DFT-PBEsol predicts that B₅P₂NSb₂ (R3m) has a unit cell volume (hexagonal axes) of 390.9 Å³ and a number of atoms in the cell of 30.
DFT-PBEsol gives β-sodium disulfide (P6₃/mmc) a unit cell volume (8 atoms) of 172.8 Å³.
MACE-MPA-0 (machine-learned potential) gives Hf₂OSe (R3m) a unit cell volume (hexagonal axes, Z = 3) of 184.6 Å³.
PW91 predicts that SiPb (F-43m) has a unit cell volume (8 atoms) of 246.5 Å³ and a volume per atom of 30.81 Å³.
DFT (r2SCAN) gives Cd5Se2Te3 (I-4m2) a unit cell volume of 651.9 Å³, a number of formula units Z of 2 and a volume per atom of 32.59 Å³.
rigid-ion Morse (force field) predicts that MgZn₄O₅ (C2/m) has a unit cell volume of 182.9 Å³, a number of atoms in the cell of 20 and a volume per atom of 9.146 Å³.
r2SCAN+rVV10 gives Ge₂MoO₇ (P2₁/c) a unit cell volume of 409.2 Å³ and a number of atoms in the cell of 40.
SevenNet-0 (machine-learned potential) gives KHO (P2₁) a unit cell volume of 85.79 Å³, a number of atoms in the cell of 6 and a volume per atom of 14.30 Å³.
EAM (force field) predicts that B2 PtTi (Pm-3m) has a unit cell volume (Z = 1) of 33.33 Å³ and a volume per atom of 16.67 Å³.
PET-MAD-S 1.6 (machine-learned potential) gives Sc₃MgAg₂ (P4/mmm) a unit cell volume of 126.0 Å³ and a number of formula units Z of 1.
DFT-PBEsol predicts that NbWAl₂Rh₂ (Imm2) has a unit cell volume of 175.1 Å³ and a number of atoms in the cell of 12.
HSEsol gives RbSn₂Cl₅ (I4/mcm) a unit cell volume of 906.6 Å³ and a number of atoms in the cell of 32.
rigid-ion Morse (force field) predicts that MgZnO₂ (P4/nmm) has a unit cell volume of 74.32 Å³ and a number of atoms in the cell of 8.
DFT (LDA) gives Cs₂LiSbCl₆ (P4/mmm) a unit cell volume of 275.2 Å³ and a number of atoms in the cell of 10.
PBE+D3(BJ) gives Al2NP (R3m) a unit cell volume (hexagonal axes) of 178.3 Å³ and a number of formula units Z of 3.
DFT (r2SCAN) gives Sc₂InSe₄ (Cmcm) a unit cell volume of 665.8 Å³, a number of atoms in the cell of 28 and a volume per atom of 23.78 Å³.
PBEsol+SOC gives TiTa₂ (I4/mmm) a unit cell volume of 103.2 Å³ and a number of formula units Z of 2.
r2SCAN+U gives BaTi₁₁O₂₀ (P-1) a unit cell volume of 721.3 Å³ and a number of atoms in the cell of 64.
DFT-PBE gives CrNiAs (P4/nmm) a unit cell volume of 80.70 Å³ and a number of atoms in the cell of 6.
CHGNet 0.3.0 (machine-learned potential) gives Ba₂HfSTe₂Se (Immm) a unit cell volume of 468.1 Å³, a number of formula units Z of 2 and a volume per atom of 33.43 Å³.
r2SCAN+rVV10 predicts that La₃AlTe₆ (Cmc2₁) has a unit cell volume of 1432 Å³ and a number of atoms in the cell of 40.
DFT-PBEsol gives KTiCl3 (P63/mmc) a unit cell volume (10 atoms) of 234.3 Å³.
DFT-PBEsol gives BaMg₃Te₄ (P4/mmm) a unit cell volume (8 atoms) of 245.4 Å³.
LDA+U gives MgZnAl₄O₈ (F-43m) a unit cell volume of 518.0 Å³, a number of atoms in the cell of 56 and a volume per atom of 9.249 Å³.